Computed values

1. Cd2ZnS3 (Imm2), As on S's site: r2SCAN, against HSE06's band edges acceptor ionization energy 1.08 eV, deepest defect energy level (above the VBM or below the CBM, whichever is closer) 1.08 eV
2. GdIrCl6 (C2): r2SCAN+rVV10 energy above the convex hull 57 meV atom⁻¹, E_coh per atom 4.14 eV atom⁻¹, calculated density 4.63 g/cm³, formation energy with SOC -1.678 eV atom⁻¹
3. vanadium(III) oxyfluoride (P2/m, no. 10): r2SCAN+U maximum local magnetic moment 1.54 μ_B, magnetic polarization J 0.00 T, energetic preference for ferromagnetism over the lowest-lying alternative ordering -47 meV per magnetic atom
4. ZnNi8Si2 (Immm, no. 71): r²SCAN computed bandgap 0.00 eV